| compound | symmetry | theory | result |
|---|---|---|---|
| NaPu4Br10 | I4/m | r²SCAN+rVV10 | magnetic polarization J 0.58 T; spin polarization of the density of states at the Fermi level 100 % |
| Ni₄CuSe₈ | F4̄3m, #216 | r2SCAN | magnetic polarization J 0.011 T |